compound & space group & method & calculated excess of the optical onset over the energy gap [eV] & threshold energy for direct absorption of 10 per micrometer [eV] & direct optical absorption coefficient α at λ = 589 nm [per μm] & ideal solar conversion efficiency of a 0.5 micron thick PV cell without phonon-assisted absorption [%] \\
\hline
Na$_{3}$Sc$_{2}$InSe$_{6}$ & C2/m & r2SCAN shifted to the HSE06 gap & 0.37 & 2.61 & 0.00 & 11.9 \\
MnSb$_{2}$O$_{6}$ & P321 & r2SCAN+U shifted to the HSE06 gap & 1.05 & 4.14 & 0.022 & 6.0 \\
CsHgPuS$_{3}$ & Cmcm & r2SCAN+rVV10 shifted to the HSE06 gap & 0.16 & 2.60 & 0.36 & 17.3 \\
Rb3Y2SbTe6 & C2/m & r2SCAN+rVV10 shifted to the HSE06 gap & 0.13 & 2.59 & 0.00 & 10.3 \\
TlMg4Mn6O15 & R32 & r2SCAN+U shifted to the HSE06 gap & 0.01 & 2.35 & 0.00 & 16.7 \\
Ni$_{6}$O$_{7}$ & P-1 & r2SCAN+U shifted to the HSE06 gap & 0.29 & 2.24 & 6.1 & 19.3 \\
GdPSeS3 & P21/m & r2SCAN+rVV10 shifted to the HSE06 gap & 0.51 & 3.64 & 0.00 & 3.8 \\
Bi4GeTe6S & P-3m1 & r2SCAN+rVV10 shifted to the HSE06 gap & 0.22 & 1.41 & 70 & 22.0 \\
monoclinic Rb2Ac2USe6 & C2/m, #12 & r2SCAN+rVV10 shifted to the HSE06 gap & 0.11 & 3.94 & 0.00 & 2.3 \\
Na$_{6}$Po$_{2}$O & P-3m1 & r2SCAN shifted to the HSE06 gap with spin–orbit coupling & 0.13 & 2.52 & 7.1 & 27.9 \\
Nb$_{3}$TeI$_{7}$ & P6$_{3}$mc & r2SCAN+rVV10 shifted to the HSE06 gap & 0.08 & 1.90 & 13 & 31.1 \\
KSe$_{3}$ & C2 & r2SCAN+rVV10 shifted to the HSE06 gap & 0.05 & 1.84 & 20 & 30.2 \\